Task: estimate the r2SCAN+rVV10 result for monoclinic C4H12F10N2Th2 (P2_1/c, No. 14).
Answer: size of the Th NMR quadrupolar coupling C_Q 1202 MHz and highest NQR transition frequency for Th 345 MHz

Task: estimate the r2SCAN result for cubic Laves phase dysprosium dialuminide.
Answer: Dy 5d electron count per atom (filled states) 2.3, DOS-weighted average of E − E_F over occupied Dy 5d states -1.88 eV, Al 3p electron count per atom (filled states) 2.2 and DOS-weighted average of E − E_F over occupied Al 3p states -3.09 eV

Task: estimate the r2SCAN result for triclinic Ag5Ga2Zn2 (P-1, No. 2).
Answer: mean Bader charge on silver atoms -0.16 e, mean Bader charge on zinc atoms 0.25 e and mean Bader charge on gallium atoms 0.14 e

Q: What does r2SCAN with HSE06 band edges give for Cu on the Y site in 2H-CuO2Y (in the growth that favours it most) (remark: further charges may be stable)?
A: The formation energy at the VBM for charge state -1 is 2.96 eV, the formation energy at the VBM for charge state -2 is 5.02 eV and the formation energy at the VBM for charge state -4 is 11.83 eV.

Q: What does r2SCAN give for monoclinic La2N2Te (C2/c, No. 15)?
A: The Te 5s electron count per atom (filled states) is 1.6, the DOS-weighted average of E − E_VBM over occupied Te 5s states is -11.00 eV, the Te 5p electron count per atom (filled states) is 4.5 and the DOS-weighted average of E − E_VBM over occupied Te 5p states is -2.59 eV.

Task: estimate the r2SCAN result for Zr2Ni on β-Ga2O3(-201).
Answer: interface energy per unit area -5.55 J/m^2

Task: estimate the r2SCAN result for orthorhombic Al9Ca2Pt3 (Cmcm, No. 63).
Answer: Ca 3d projected DOS at the Fermi level (states/eV per Ca atom) 0.25, Pt 5d projected DOS at the Fermi level (states/eV per Pt atom) 0.065 and Al 3p projected DOS at the Fermi level (states/eV per Al atom) 0.12

Q: What does r2SCAN give for tetragonal ordered CaMg0.5Zn0.5 (P4/mmm, No. 123)?
A: The CIE L* is 80, the a* value is -5, the CIELAB b* (+ yellow, − blue) is -5 and the chroma (C*_ab) is 7.

Q: What does r2SCAN give for monoclinic O2ScSn (C2/m, No. 12)?
A: The calculated bandgap is 0.00 eV.

Task: estimate the r2SCAN result for tetragonal Al2CaIr2 (P4/nmm, No. 129).
Answer: G 42.1 GPa, elastic modulus 114 GPa, Poisson ratio 0.35, theoretical density 8.81 g/cm^3, inverse volume compressibility 129 GPa and universal elastic anisotropy index 0.17

Task: estimate the HSE06 result for monoclinic BaF8Ni2 (C2, No. 5).
Answer: largest magnitude of the magnetisation integrated over one Ni-centred atomic sphere 0.90 Bohr magnetons

Q: What does r2SCAN give for monoclinic Au3Ge2Sb2 (C2/m, No. 12)?
A: The average QTAIM atomic volume of Au is 23.6 Å3, the average QTAIM atomic volume of Ge is 17.8 Å3 and the average QTAIM atomic volume of Sb is 26.5 Å3.

Q: What does r2SCAN give for hexagonal Si3Sr2Zn6 (P-62m, No. 189)?
A: The electronic DOS at the Fermi energy is 0.19 per eV per atom.

Task: estimate the r2SCAN result for orthorhombic Pd2PtRhV2 (Pmc2_1, No. 26).
Answer: Pt 5d electron count per atom (filled states) 8.9 and DOS-weighted average of E − E_F over occupied Pt 5d states -4.02 eV

Q: What does r2SCAN give for orthorhombic Co4Ir5 (Immm, No. 71)?
A: The highest spin moment in any atom-centred sphere is 1.91 Bohr magnetons and the energy of the lowest competing magnetic order relative to the lowest altermagnetic order is -69 meV per magnetic atom.

Q: What does r2SCAN+rVV10 give for orthorhombic ClI3Ru (Cmcm, No. 63)?
A: The energy separation to the next valence band of the same spin is 0.00 eV.

Task: estimate the r2SCAN result for SrCu2Sb2 (P4/nmm).
Answer: DOS at E_F with SOC 0.29 per eV per atom

Q: What does r2SCAN give for a single ruthenium impurity atom in orthorhombic ordered TiGe0.5Si1.5 (Pmmn, No. 59) (remark: it replaces Si)?
A: The ΔH_soln (at solute saturation) is 1.34 eV and the volume change is 1.1 Å³ per solute atom.

Task: estimate the LDA result for monoclinic Ca2GeSe4Sn (P2/m, No. 10).
Answer: atomic volume 24.5 Å³ per atom

Q: What does r2SCAN give for orthorhombic C2NTi3 (Immm, No. 71)?
A: The C-site V_zz is 0.14 ×10²¹ V/m², the η_Q(C) is 0.14, the N-site V_zz is -0.28 ×10²¹ V/m², the η_Q(N) is 0.95, the size of the N NMR quadrupolar coupling C_Q is 0.140 MHz and the highest NQR transition frequency for N is 0.138 MHz.

Task: estimate the r2SCAN result for orthorhombic BaGe2Ru2(001) surface (Fddd, No. 70) (terminated by 2 Ru over BaGe2).
Answer: work function φ 3.84 eV

Q: What does LDA give for orthorhombic O5SnW (Amm2, No. 38) (on the lattice of IrWO5)?
A: The D(E) averaged from about 0.2 eV below to about 0.2 eV above E_F is 0.111 states/eV per atom.

Q: What does r2SCAN give for tetragonal FeIrZr2 (P4/mmm, No. 123)?
A: The average QTAIM atomic volume of Zr is 13.6 Å3, the average QTAIM atomic volume of Fe is 17.9 Å3 and the average QTAIM atomic volume of Ir is 23.4 Å3.

Q: What does Boltzmann equation in r2SCAN give for orthorhombic AgIn2LiTe4 (P222_1, No. 17)?
A: The max-to-min anisotropy ratio of the phonon thermal conductivity at room temperature from r²SCAN BTE calculations is 1.16, the lattice thermal conductivity along the least conductive direction at room temperature (BTE, r2SCAN) is 1.96 W/mK, the mean fractional phonon linewidth ⟨Γ/ω⟩ at room temperature from r²SCAN is 2.5 % and the r2SCAN BTE lattice thermal conductivity at room temperature, averaged over x, y and z is 2.13 W/mK.